| formula | symmetry | system | functional | remark | result |
|---|---|---|---|---|---|
| BeSiSb2 | I-42d, no. 122 | valence-band holes | r2SCAN + SOC | The undoped crystal's own electrons and holes change the coefficient by 10 μV/K or more up to 10¹⁸ per cm³ at 600 K and up to 10¹⁹ at 900 K, and the second set's often at heavier doping and lower temperature too. Those values hang on the gap, and on giving electrons and holes the same relaxation time. r2SCAN usually makes a gap too narrow. HSE06 gives these bands a gap of 0.73 eV | (PF/τ)_max (300 K, abs(S) ≥ 100 μV/K) 4.8 ×10¹⁰ W/(m K² s); (PF/τ)_max (600 K, abs(S) ≥ 100 μV/K) 17 ×10¹⁰ W/(m K² s); (PF/τ)_max (900 K, abs(S) ≥ 100 μV/K) 38 ×10¹⁰ W/(m K² s) |
| K2SiP2 | Ibam, no. 72 | electron transport | HSE06 + SOC | - | maximum PF/τ at room temperature 8.0 ×10¹⁰ W/(m K² s); maximum PF/τ at 600 K 22 ×10¹⁰ W/(m K² s); maximum PF/τ at 900 K 42 ×10¹⁰ W/(m K² s) |
| sodium indium sulfide NaInS2 | R-3m, no. 166 | electron transport | r2SCAN + SOC | - | maximum PF/τ at room temperature 8.9 ×10¹⁰ W/(m K² s); maximum PF/τ at 600 K 25 ×10¹⁰ W/(m K² s); maximum PF/τ at 900 K 46 ×10¹⁰ W/(m K² s) |
| zircon-type ScAsO4 | I41/amd | holes | r2SCAN + SOC | - | maximum PF/τ at room temperature 19 ×10¹⁰ W/(m K² s); maximum PF/τ at 600 K 44 ×10¹⁰ W/(m K² s); maximum PF/τ at 900 K 57 ×10¹⁰ W/(m K² s) |